Computed values

1. Gd3(SeO3)4F in P63mc: DFT-r2SCAN E_above_hull 0.0 meV atom⁻¹, crystal binding energy relative to isolated atoms 5.03 eV per atom, mass per unit volume 5.06 g/cm³
2. Rb2NaSbCl6 in Fm-3m: r2SCAN+rVV10 calculated min. direct gap 3.56 eV, bandgap calculated with spin–orbit coupling (SOC) 3.27 eV
3. Ba2Cu2IrO6 in R-3m, (10-11) surface, ending in Cu over BaO3: DFT-r2SCAN work function 4.08 eV
4. P63/m Nb3Se4(10-10) on Pm-3n Nb3Au(100): r2SCAN+rVV10 work of separation (WoS) 2.16 J m-2, minimum interfacial distance 2.47 angstrom, contact potential V<sub>c</sub> -0.22 eV
5. monoclinic Ga2S3 in Cc: DFT-r2SCAN spontaneous polarisation 62.8 μC cm⁻², ferroelectric switching barrier (upper bound) 121 meV atom⁻¹, polar well depth ΔE per atom (upper bound) 29.1 meV atom⁻¹, upper limit of the intrinsic coercive field 53.1 MV/cm, energy of the nonpolar reference structure relative to the polar phase 29.1 meV atom⁻¹
6. Sn2P in Cmcm: DFT-r2SCAN partial DOS of Sn 5s states at E<sub>F</sub> per eV and Sn atom 0.074, partial DOS of Sn 5p states at E<sub>F</sub> per eV and Sn atom 0.27, partial DOS of P 3p states at E<sub>F</sub> per eV and P atom 0.15
7. La<sub>3</sub>Zn<sub>4</sub>Ga<sub>4</sub> in #71: DFT-r2SCAN absorptive part ε<sub>2</sub> of the interband dielectric function averaged from 800 to 2500 nm 32
8. Ag7Mg3Co7Pt3Au6O26 in R3, temperature: 300, grain: 50: Boltzmann equation in PET-MAD, on a structure that the potential relaxed and DFT didn't mean lattice thermal conductivity κ<sub>L</sub> at 300 K (BTE, machine learning potential) 10.78 W/m·K, phonon thermal conductivity in the direction of highest conductivity at 300 K from Boltzmann transport calculations with an ML potential 13.10 W/m·K, κ<sub>L</sub> along the lowest-κ direction at 300 K (MLIP, BTE) 9.62 W/m·K, κ<sub>L</sub> anisotropy (max/min) at 300 K from the phonon BTE with an ML potential 1.36, isotopically pure mean κ<sub>L</sub> at 300 K (MLIP, BTE) 10.91 W/m·K, MLIP-BTE average phonon linewidth normalized by frequency at 300 K 0.60 %
9. Ca2GeSe4 in P21: r2SCAN+rVV10 m<sub>e</sub>* along b 0.47 m0, electron m* at 3° relative to the c axis 0.54 m0, electron mass in a direction 3° away from the perpendicular to the b–c plane 1.6 m0
10. Eu<sub>3</sub>NbO<sub>6</sub> in #14: DFT-HSE06 calculated min. direct gap 0.38 eV
11. SrCa<sub>4</sub>CdS<sub>6</sub> in #12: TASK calculated minimum direct energy gap 4.138 eV
12. Ca<sub>2</sub>Fe<sub>3</sub>IrGe<sub>4</sub> in #1, (001) facet: DFT-r2SCAN surface energy σ 1.12 J m-2
13. Li<sub>3</sub>Pm<sub>2</sub>YS<sub>6</sub> in #12: r2SCAN shifted to the HSE06 gap (remark: 4f levels left out) E<sub>onset</sub> (direct absorption, α = 1/μm) 3.65 eV, calculated absorption onset energy minus bandgap 0.91 eV, E<sub>onset</sub> (direct absorption, α = 10/μm) 3.72 eV, direct optical absorption coefficient α at λ = 589 nm 0.00 per μm, ideal solar conversion efficiency of a 0.5 micron thick PV cell without phonon-assisted absorption 0.6 %
14. Ba<sub>2</sub>CeUSe<sub>6</sub> in #14: r2SCAN+rVV10 bandgap calculated with spin–orbit coupling (SOC) 0.00 eV
15. Cd<sub>2</sub>Ge<sub>2</sub>PAs<sub>3</sub> in #5: DFT-r2SCAN average electron effective mass 0.04 m0
16. La2Al2GeS8 in Cmc21: DFT-HSE06 calculated min. direct gap 3.00 eV, bandgap calculated with spin–orbit coupling (SOC) 2.81 eV
17. FePdCu in #12: DFT-r2SCAN V<sub>zz</sub> at the Cu nucleus -2.02 ×10²¹ V/m², (V<sub>xx</sub> − V<sub>yy</sub>)/V<sub>zz</sub> at the Cu site 0.20, magnitude of e²qQ/h at the Cu site 10.7 MHz, highest nuclear quadrupole resonance frequency of copper 5.40 MHz
18. P4/mbm Mo3B2(201) on P-6m2 WC(10-10): r2SCAN+rVV10 work of separation (WoS) 5.04 J m-2, minimum interfacial distance 1.59 angstrom, contact potential V<sub>c</sub> -0.644 eV
19. NbV<sub>3</sub>Ga<sub>2</sub> in #12: DFT-r2SCAN formation energy per atom -0.21 eV per atom
20. Mg<sub>2</sub>(O<sub>2</sub>)F<sub>5</sub> in #65: DFT-r2SCAN V<sub>zz</sub> at the Mg nucleus -0.50 ×10²¹ V/m², (V<sub>xx</sub> − V<sub>yy</sub>)/V<sub>zz</sub> at the Mg site 0.02, magnitude of e²qQ/h at the Mg site 2.39 MHz, highest nuclear quadrupole resonance frequency of magnesium 0.717 MHz, V<sub>zz</sub> at the O nucleus -15.6 ×10²¹ V/m², (V<sub>xx</sub> − V<sub>yy</sub>)/V<sub>zz</sub> at the O site 0.18
21. CdRuNi<sub>2</sub>C in #123: WC DOS within ~0.2 eV of E<sub>F</sub> 0.431 states/eV per atom
22. SrMgSn in Pnma, 119Sn Mössbauer spectrum: DFT-r2SCAN chemical isomer shift of tin relative to SnO<sub>2</sub> or CaSnO<sub>3</sub> 1.78 mm/s, nuclear quadrupole splitting of Sn -0.65 mm/s, V<sub>zz</sub> at the Sn nucleus 7.52 ×10²¹ V/m², (V<sub>xx</sub> − V<sub>yy</sub>)/V<sub>zz</sub> at the Sn site 0.47
23. AgCuF<sub>4</sub> in #14: DFT-r2SCAN second-order elastic constant C<sub>46</sub> -4.2 GPa
24. Zn12TiSi5O24 in P1: r2SCANh magnetic moment 0.00 μ_B/atom
25. TiRh<sub>2</sub>Ir in #123: DFT-r2SCAN density of states at the Fermi level with spin-orbit coupling 0.72 per eV per atom, cohesive energy per atom with spin-orbit coupling (SOC) 6.10 eV per atom
26. Sr<sub>2</sub>CuAu<sub>3</sub>Sb<sub>4</sub> in #115: r2SCAN+rVV10 formation energy per atom -0.54 eV per atom
27. Na<sub>4</sub>Sn<sub>2</sub>Si<sub>3</sub>O<sub>12</sub> in #167: DFT-r2SCAN square root of the per-axis mean-square displacement (MSD) of Na at 298 K 0.143 angstrom, square root of the per-axis mean-square displacement (MSD) of Sn at 298 K 0.060 angstrom, square root of the per-axis mean-square displacement (MSD) of Si at 298 K 0.065 angstrom, square root of the per-axis mean-square displacement (MSD) of O at 298 K 0.106 angstrom
28. BaNiO₂ (barium nickel oxide) in Cmcm, under biaxial strain of +0.8% in the (100) plane: DFT-r2SCAN (remark: doubtful) average electron effective mass 1.51 m0
29. PbPa<sub>2</sub>NpO<sub>8</sub> in #119: DFT-r2SCAN saturation magnetization 0.21 T
30. TiO<sub>2</sub>(110) [P4<sub>2</sub>/mnm] on CdZnTe<sub>2</sub>(100) [P-4m2] [zincblende (110)]: r2SCAN+rVV10 work of separation (WoS) 0.619 J m-2, minimum interfacial distance 2.35 angstrom, dipole-induced potential shift at the interface 0.0573 eV
31. caesium metaborate in #167: DFT-r2SCAN E_above_hull 0.0 meV atom⁻¹, crystal binding energy relative to isolated atoms 5.57 eV per atom, mass per unit volume 3.86 g/cm³ [experimental value: CsBO2 (cubic): density = 3.7 g/cm³ (approximate)]
32. LuScSe<sub>2</sub> in #166: AM05 DOS within ~0.2 eV of E<sub>F</sub> 0.537 states/eV per atom, Fermi-surface average of v<sub>F</sub> 6.413 10⁵ m/s